First-principles data

Formula & Space group & Theory & Remark & Result \\
\hline
filled skutterudite LaRu4As12 & Im-3 & r²SCAN & - & magnetic moment per formula unit 0.00 μB \\
BaAgAs & P6_3/mmc, hexagonal & GGA-PBE & - & total magnetic moment per formula unit 0.00 Bohr magnetons \\
Sc2FeAlSi & Imm2, orthorhombic & r²SCAN & - & magnetic moment 1.38 μB per formula unit \\
Nd2Rh2CuGe3 & Amm2, orthorhombic & r²SCAN & 4f moments left out & total magnetic moment per formula unit 0.00 Bohr magnetons \\
LuYH4 & P4/mmm & r²SCAN & - & magnetic moment 0.00 μB per formula unit \\
Sr3Sn5 & P-62m, hexagonal & r²SCAN & - & total magnetic moment 0.00 μB/formula unit \\
Sn3SiS8 & C2/m, monoclinic & r2SCAN+rVV10 & - & total magnetic moment 0.00 μB/formula unit \\
Sc4PN2 & Cmcm, orthorhombic & r²SCAN & - & net magnetic moment 0.78 μB/formula unit \\
Fe3Co2Pt & Cmmm, orthorhombic & rSCAN & another spin order may be lower & net moment 13.14 μB/formula unit \\
Cr2MoF8 & C2/m, monoclinic & r2SCAN+U & - & magnetic moment 4.00 μB per formula unit \\
Tl3SbTeS2 & Cm, monoclinic & r2SCAN+rVV10 & - & net moment 0.00 μB/formula unit \\
MgCr2HfS6 & R3, rhombohedral & r²SCAN & - & net magnetic moment 6.0 μB per formula unit \\
Ag2ZrF8 & C2/m, monoclinic & r²SCAN & - & magnetic moment 0.00 μB per formula unit \\
CoIn4 & P4/mmm, tetragonal & r²SCAN & - & net moment 0.00 μB/formula unit \\
Sc3WO6 & Ibca & r2SCAN+U & - & net moment 0.00 μB/formula unit \\
inverse Heusler Fe2CoSi & F-43m, cubic & GGA-PBEsol & - & net magnetic moment 4.86 μB/formula unit \\